Simulation summary

formula	symmetry	theory	bandwidth of hyperbolic dispersion [eV]	avg. Im ε_inter for λ from 800 to 2500 nm
LaGe2	Cmmm	r²SCAN	0.00	29
K3Na2AlF9	P-3m1	r²SCAN	0.51	1.3